Simulation summary

- calcium silver germanide (CaAg2Ge2) (space group I4/mmm): PBEsol volume of the conventional unit cell (10 atoms) 198.4 Å³
- strontium hafnium manganese oxide (Sr2HfMnO6) (space group I4/m): PBEsol cell volume 243.6 Å³, number of formula units Z 2